{"formula": "manganese iron boride MnFe3B4", "sg": "Pm, no. 6", "xc": "DFT-r2SCAN", "formation energy relative to the convex hull [meV per atom]": 22, "cohesive energy of the solid [eV atom⁻¹]": 5.55, "density of states at the Fermi energy [per eV per atom]": 0.46, "band value of the electronic specific heat coefficient [mJ/(mol K²)]": 8.72, "ρ [g/cm3]": 6.69}
{"formula": "intermetallic Sr2Pd5Zn4", "sg": "Fmmm, no. 69", "xc": "DFT-r2SCAN", "formation energy relative to the convex hull [meV per atom]": 34, "cohesive energy of the solid [eV atom⁻¹]": 3.34, "density of states at the Fermi energy [per eV per atom]": 0.35, "band value of the electronic specific heat coefficient [mJ/(mol K²)]": 9.1, "ρ [g/cm3]": 7.51}
{"formula": "melt-quenched amorphous SiC2.333 (2.770 g/cc)", "xc": "r²SCAN+rVV10", "remark": "a learned potential made the glass", "vibrational entropy at 300 K [k_B per atom]": 1.074, "energy of zero-point motion [meV per atom]": 123}
{"formula": "chromium vanadium selenide CrV2Se6", "sg": "C2/m, no. 12", "xc": "r²SCAN+rVV10", "formation energy relative to the convex hull [meV per atom]": 35, "cohesive energy of the solid [eV atom⁻¹]": 4.09, "density of states at the Fermi energy [per eV per atom]": 0.35, "band value of the electronic specific heat coefficient [mJ/(mol K²)]": 7.38, "ρ [g/cm3]": 5.56}
{"formula": "ReWTaHf3B4", "sg": "Pm, no. 6", "xc": "r²SCAN, harmonic, at constant volume", "harmonic heat capacity CV at 298 K (r2SCAN) [J/(mol K)]": 201}
{"formula": "sodium lithium telluride NaLiTe", "sg": "Pnma, no. 62", "xc": "r²SCAN+rVV10", "entropy of lattice vibrations at 50 K [J/(mol K)]": 14.1, "entropy of lattice vibrations at 100 K [J/(mol K)]": 39.0, "entropy of lattice vibrations at 200 K [J/(mol K)]": 78.3, "entropy of lattice vibrations at 298 K [J/(mol K)]": 105.3, "entropy of lattice vibrations at 600 K [J/(mol K)]": 155.7, "entropy of lattice vibrations at 1000 K [J/(mol K)]": 193.5}
{"formula": "rhenium iron silicide Re4FeSi3", "sg": "I4/mcm, no. 140", "xc": "PBEsol+DMFT", "electronic heat capacity coefficient [mJ/(mol K²)]": 25.768}
{"formula": "melt-quenched amorphous IGTO (Sn:In:Ga = 52:26:22)", "xc": "r²SCAN+rVV10", "remark": "a learned potential made the glass", "vibrational entropy at 300 K [k_B per atom]": 2.42, "energy of zero-point motion [meV per atom]": 67.4}